Calculated properties

According to r2SCAN+D3(BJ)-ATM, Zr2TaNb3N2 (space group Imma, No. 74) has a unit cell volume (32 atoms) of 488.5 Å³.

At the DFT-r2SCAN level, BaSe2S (space group P-421m, No. 113) shows a unit cell volume of 225.4 Å³ and a number of formula units Z of 2.

According to DFT-r2SCAN, NaAlGe (space group P4/nmm, No. 129) has a unit cell volume of 126.4 Å³, a number of atoms in the cell of 6 and a volume per atom of 21.06 Å³.

At the DFT-PBEsol level, TiNi2Pd2Cu3 (space group P4mm, No. 99) shows a unit cell volume of 98.55 Å³ and a number of atoms in the cell of 8.

According to DFT-PBEsol, La2Pt3HgSn4 (space group P-4m2, No. 115) has a unit cell volume of 229.3 Å³ and a number of formula units Z of 1.

At the DFT-PBEsol level, InGaAlSb3 (space group P63mc) shows a unit cell volume (12 atoms) of 369.1 Å³.

At the DFT-PBEsol level, Sr2CaTeO6 (space group R-3, No. 148) shows a unit cell volume (hexagonal axes) of 414.9 Å³ and a number of atoms in the cell of 30.

At the DFT-r2SCAN level, AgHg(SeO4)2 (space group P-1, No. 2) shows a unit cell volume of 169.3 Å³ and a number of formula units Z of 1.